Ba3Sc2Te2O12 (space group No. 115)
functional: r²SCAN (on a learned potential's structures, which DFT didn't relax again where its forces were small, with any size correction from that potential's own relaxations)
remark: here with no correction for the supercell's size
E_m (Cu_i, lowest-barrier path): 3.31 eV